Computed values

Crystal	Space group	Method	Result
Li5CdAg6Sn4	Fmm2	CHGNet 0.3.0 (machine-learned potential)	unit cell volume (64 atoms) 1204 Å³
YSeS	No. 8	MACE-MPA-0 (machine-learned potential)	unit cell volume 303.4 Å³; number of formula units Z 4; volume per atom 25.28 Å³
HfZr2MoN4	No. 12	r2SCAN meta-GGA	unit cell volume 183.6 Å³; number of atoms in the cell 16
Fe5W(PO4)6	No. 1	r2SCAN+U	unit cell volume (Z = 1) 443.2 Å³; volume per atom 12.31 Å³
W2CrO9	No. 65	DFT (PBEsol)	unit cell volume (Z = 2) 342.8 Å³; volume per atom 14.28 Å³
Nd2AuZnSi2	P-6m2	PET-OMat-S (machine-learned potential)	unit cell volume 132.0 Å³; number of formula units Z 1
tetragonal bismuth titanate	-	PET-MAD-S 1.6 (machine-learned potential)	unit cell volume 474.8 Å³; number of formula units Z 2; volume per atom 12.49 Å³
ellisite (Tl3AsS3)	-	DFT (PBEsol)	unit cell volume (hexagonal axes, Z = 3) 538.4 Å³